Ti5Sb in Cmmm, no. 65, (010) face, film thickness 6.5 Å; r2SCAN; work function Φ 4.56 eV